First-principles data

According to GGA-PBE, CaGa3H3Si3Sr2 (R3, No. 146) has a volume of the conventional unit cell (hexagonal axes) of 667.9 Å³ and a number of formula units Z of 3. At the HSE level, B6OsReRu (Ama2, No. 40) shows a volume of the conventional unit cell of 318.6 Å³ and a number of formula units Z of 4. At the PET-OMAD-S (machine-learned potential) level, zirconium monogermanide (F-43m, No. 216) shows a volume of the conventional unit cell (Z = 4) of 220.2 Å³. According to r2SCAN+rVV10, AsLiSb2 (P4/mmm, No. 123) has a volume of the conventional unit cell of 92.16 Å³ and a number of formula units Z of 1. According to MACE-MPA-0 (machine-learned potential), CaCuTe2 (P4/mmm, No. 123) has a volume of the conventional unit cell of 110.6 Å³, a number of atoms in the cell of 4 and a volume per atom of 27.64 Å³. According to GGA-PBE, As3B4N (R3m, No. 160) has a volume of the conventional unit cell (hexagonal axes, 24 atoms) of 289.8 Å³. At the LAK level, aluminium oxide (R3m, No. 160) shows a volume of the conventional unit cell (hexagonal axes) of 136.7 Å³ and a number of formula units Z of 3. At the PET-OMAD-S (machine-learned potential) level, Ag2Si2Zn (C2/m, No. 12) shows a volume of the conventional unit cell of 174.0 Å³ and a number of formula units Z of 2. According to r2SCAN+rVV10, AgBaTe3Y (Cmcm, No. 63) has a volume of the conventional unit cell of 769.2 Å³ and a number of formula units Z of 4. At the r2SCAN+rVV10 level, Mg6Se8Ti (Fm-3m, No. 225) shows a volume of the conventional unit cell of 1275 Å³, a number of atoms in the cell of 60 and a volume per atom of 21.25 Å³. According to PET-OMat-S (machine-learned potential), Al3As2CuSe2 (P-4m2, No. 115) has a volume of the conventional unit cell (Z = 1) of 182.7 Å³ and a volume per atom of 22.84 Å³. According to r²SCAN, Cs2Cu3F12Zr (P21/m, No. 11) has a volume of the conventional unit cell of 567.7 Å³, a number of formula units Z of 2 and a volume per atom of 15.77 Å³. According to EAM (force field), Fe2Co3PtNi2 (Pmm2) has a volume of the conventional unit cell of 91.30 Å³, a number of formula units Z of 1 and a volume per atom of 11.41 Å³. According to r²SCAN, ScSbO3 (Pnma) has a volume of the conventional unit cell (20 atoms) of 256.8 Å³ and a volume per atom of 12.84 Å³. At the r²SCAN level, Hf2Pd3Zn (P4mm, No. 99) shows a volume of the conventional unit cell (Z = 1) of 100.6 Å³. At the GFN1-xTB (tight binding) level, ordered GaP0.8As0.2 (R3m, No. 160) shows a volume of the conventional unit cell (hexagonal axes) of 683.0 Å³ and a number of atoms in the cell of 30.